DFT results

Al2In2NP3 (space group Amm2) / DFT (PBEsol) / volume of the conventional unit cell (16 atoms) 317.2 Å³
LuAs3O9 (space group Cc) / r2SCAN+rVV10 / volume of the conventional unit cell 792.5 Å³ / number of formula units Z 4 / volume per atom 15.24 Å³
ScNi4Zn (space group F-43m) / HISS / volume of the conventional unit cell (24 atoms) 298.2 Å³
GaBN2 (space group P3m1) / PET-MAD-S 1.6 (machine-learned potential) / volume of the conventional unit cell 34.36 Å³ / number of formula units Z 1
RhSiTe (space group P21/c) / r2SCAN+rVV10 / volume of the conventional unit cell 229.0 Å³ / number of atoms in the cell 12 / volume per atom 19.08 Å³
Cs3Cu3P2 (space group R-3m) / DFT (r2SCAN) / volume of the conventional unit cell (hexagonal axes, 24 atoms) 692.9 Å³
Br6CaMgNa2 (space group R3) / DFT (r2SCAN) / volume of the conventional unit cell (hexagonal axes) 867.2 Å³ / number of atoms in the cell 30
B2VZr (space group P4/mmm) / DFT (PBEsol) / volume of the conventional unit cell (Z = 1) 47.72 Å³ / volume per atom 11.93 Å³